Calculated properties

With r²SCAN, we obtain for ScTi in P4/mmm a volume of 21.4 Å³ per atom.

With HSE06, with the vacuum from r2SCAN+rVV10, we obtain for the (110) surface plane of chalcopyrite zinc silicon phosphide a surface ionisation energy by HSE06 of 5.89 eV and a surface electron affinity by HSE06 of 3.92 eV.

In the lab, Li2NH (cubic) shows a formation enthalpy of -221 kJ/mol (298 K). Calculations on lithium imide in Cmcm with r2SCAN+rVV10 yield a formation energy of -0.60 eV per atom.

With r2SCAN, for the best-conducting or the mean polarisation, we obtain for Mg₂CuAl₃ in P6₃/mmc an energy of the lowest plasmon for the best-conducting or the mean polarisation of 14.65 eV.

With r²SCAN, we obtain for rocksaline MgWN₂ a volume of 9.7 Å³ per atom.

Calculations on Sr(SeCN)₂ in C2/c with r2SCAN+rVV10 yield a formation energy of -0.43 eV per atom.

Calculations on AlAg in R3̄m with r²SCAN yield a theoretical band gap of 0.00 eV.

With PET-OMat-S (machine-learned potential), we obtain for Cu3Au-type PtCu₃ (ε_[001] = -1.2%, uniaxial) an energy relative to the unstrained cell of 0.545 meV/atom and a uniaxial stress, positive in tension of -1.127 GPa.